First-principles data

| Compound | Symmetry | Functional | Remark | Result |
|---|---|---|---|---|
| radium yttrium bismuth oxide Ra2YBiO6 | Fm-3m, #225 | DFT-r2SCAN | - | unit-cell volume (40 atoms) 655.2 Å³ |
| Li2O | Fm-3m | PBE+D3 | - | unit-cell volume (12 atoms) 92.64 Å³ |
| Y-Pt-Ga compound YPtGa | Pnma, #62 | DFT-r2SCAN | - | unit-cell volume 233.4 Å³; number of formula units Z 4; volume per atom 19.45 Å³ |
| Zr5NbBC4 | C2/m, #12 | DFT-r2SCAN | - | unit-cell volume 310.5 Å³; number of atoms in the cell 22 |
| copper silver oxide Cu3AgO4 | Pmmm, #47 | DFT-PBEsol | - | unit-cell volume (8 atoms) 91.96 Å³ |
| Bi4O4I3Br | Pm, #6 | DFT-PBEsol | - | unit-cell volume (12 atoms) 289.0 Å³ |
| CaMg5Ta2O2N6 | Pc, #7 | DFT-PBEsol | - | unit-cell volume (Z = 2) 337.3 Å³; volume per atom 10.54 Å³ |
| strontium hafnium ruthenium silicide SrHfRu4Si4 | C2/m, #12 | DFT-PBEsol | - | unit-cell volume (Z = 2) 323.0 Å³ |
| CoCu3 | Pmmm | DFT-PBE | - | unit-cell volume (4 atoms) 46.63 Å³ |
| ScTi4C5 | I4/m | DFT-PBE | - | unit-cell volume (Z = 2) 212.0 Å³; volume per atom 10.60 Å³ |
| HgSb2Se2Cl2 | C2/m | PET-OMat-S (machine-learned potential) | doubtful: it relaxed to a cell whose proportions differ from the given one's by over 8% | unit-cell volume 449.4 Å³; number of formula units Z 2 |
| sodium barium aluminum hydride NaBaAlH6 | F-43m, #216 | PET-OMAD-S+D3(BJ) (machine-learned potential) | - | unit-cell volume (Z = 4) 418.8 Å³ |
| calcium silver phosphide CaAgP | P63/mmc, #194 | DFT-r2SCAN | - | unit-cell volume (6 atoms) 125.0 Å³; volume per atom 20.84 Å³ |
| TlSnI3 (thallium tin triiodide) | Pnma, #62 | r2SCAN+rVV10 | - | unit-cell volume 780.4 Å³; number of formula units Z 4 |
| Ag-Cu-Sn compound AgCuSn | I4mm, #107 | DFT-r2SCAN | - | unit-cell volume 106.6 Å³; number of formula units Z 2; volume per atom 17.77 Å³ |
| BaSnPbO3 | Cc | DFT-PBEsol | - | unit-cell volume 500.6 Å³; number of atoms in the cell 24 |
| hafnium tin platinum selenide Hf2SnPtSe8 | P2/m, #10 | r2SCAN+D3(BJ) | - | unit-cell volume (12 atoms) 297.3 Å³ |
| Rb2NaRhF6 | Fm-3m | DFT-r2SCAN | - | unit-cell volume 605.3 Å³; number of formula units Z 4 |
| lutetium nickel oxide Lu2Ni2O7 | Fd-3m, #227 | DFT-HSE06 | - | unit-cell volume 905.7 Å³; number of atoms in the cell 88; volume per atom 10.29 Å³ |
| aluminum vanadium sulfide AlV4S8 | F-43m, #216 | DFT-r2SCAN | - | unit-cell volume 913.1 Å³; number of atoms in the cell 52 |
| Gd-Mg compound GdMg7 | Cmcm, #63 | DFT-PBE | - | unit-cell volume (Z = 4) 778.6 Å³ |
| Co-Ni compound Co3Ni13 | Amm2, #38 | DFT-r2SCAN | - | unit-cell volume 337.9 Å³; number of formula units Z 2 |
| vanadium platinum carbide V5PtC2 | Immm, #71 | DFT-HSE06 | - | unit-cell volume 180.3 Å³; number of formula units Z 2 |
| magnesium cadmium sulfide MgCdS2 | R3m, #160 | PET-OMat-S+D3(BJ) (machine-learned potential) | - | unit-cell volume (hexagonal axes) 284.2 Å³; number of formula units Z 3; volume per atom 23.69 Å³ |
| Cu2HgTiSe4 | I-42m | DFT-PBEsol | - | unit-cell volume (Z = 2) 363.9 Å³; volume per atom 22.75 Å³ |
| Rh-Sn compound RhSn2 | Pnma, #62 | MACE-MPA-0 (machine-learned potential) | - | unit-cell volume (Z = 4) 246.0 Å³ |
| B1 yttrium monosulphide | - | DFT-r2SCAN | - | unit-cell volume (8 atoms) 168.7 Å³ |
| vanadium niobium carbide VNbC2 | P4/mmm, #123 | DFT-PBE | - | unit-cell volume 41.09 Å³; number of atoms in the cell 4 |
| LiRhS2 | P-3m1 | r2SCANh | - | unit-cell volume 62.60 Å³; number of atoms in the cell 4 |
| La3CO2 | Immm, #71 | DFT-r2SCAN | - | unit-cell volume 220.8 Å³; number of atoms in the cell 12 |
| Zn2SnGeO6 | R3 | DFT (LDA) | - | unit-cell volume (hexagonal axes) 310.6 Å³; number of formula units Z 3 |
| VWCN | Amm2, #38 | SevenNet-0 (machine-learned potential) | - | unit-cell volume 154.7 Å³; number of formula units Z 4 |